Computed values

r2SCAN gives Cs2Pb(OH)6 [R-3] an average electron effective mass of 0.58 m_0.

PBEsol gives ordered K0.5Na1.5CuAs [Pm] an average electron effective mass of 0.23 m_0.

PBEsol predicts that a substitutional zinc impurity at the palladium site in YPt5Pd2 [Pbam] (sublattice concentration 1/8) has an electronic density of states near the Fermi level (within about 0.4 eV) of 0.924 states/eV per atom.

r2SCAN+rVV10 predicts that glassy Si0.95Ba0.05O1.442N0.338 (remark: a learned potential made the glass) has an electronic dielectric constant εel of 2.49 and a static dielectric constant of 5.29.

r2SCAN gives a random solid solution of Fe1.25V3.75SiB2 [I4/mcm] an E_f of -0.60 eV/atom.

r2SCAN predicts that Ca2Au2Sn [Immm] has a volume of 24.5 Å3/atom.

PBEsol gives ordered Ga0.5Al0.5N [R3m] (pressurized to 6 GPa) a calculated Eg of 2.84 eV.

r2SCAN+D4 gives ordered AlTe0.5Se0.5At [P-1] a calculated Eg of 1.59 eV.

r2SCAN+U gives Na3Ni5O10 [P-1] an average electron effective mass of 2.50 m_0.

r2SCAN predicts that CrRh4ZnGa2 [P4/mmm] has a mean Cr Bader volume of 9.6 Å^3, a mean Rh Bader volume of 16.4 Å^3, a mean Zn Bader volume of 10.3 Å^3 and a mean Ga Bader volume of 11.1 Å^3.

r2SCAN predicts that BaNiIn6 [P4/mmm] has a resistivity × MFP, worst axis of 34.0 ×10⁻¹⁶ Ω m².

r2SCAN+rVV10 predicts that P63/mmc Ru (0001) on Fm-3m RbCl (100) has a shortest interatomic distance across the interface of 2.74 Å and an interfacial dipole of 2.34 eV.

r2SCAN+U gives BaCo2GeO6 [I4/mmm] a density ρ of 5.17 g/cm³ and an energy relative to competing phases of 275 meV per atom.

r2SCAN gives kesterite Ag2ZnSiSe4 (at T = 300 K) a frequency below which phonons contribute 50% of κL in 100 nm grains of 34 cm⁻¹ and a frequency below which phonons contribute 90% of κL in 100 nm grains of 120 cm⁻¹.

HSE06 gives N on O's site in Y4Ti3GeO14 [R-3m] (site 18h at 0.14 0.86 0.69) an E(3+/2+) - E_VBM of 1.89 eV and an E_CBM - E(3+/2+) of 2.60 eV.

r2SCAN predicts that SrCo2Ga [R-3m] has a reflectance trough wavelength of 510 nm and a reflectance at the dip of 43 %.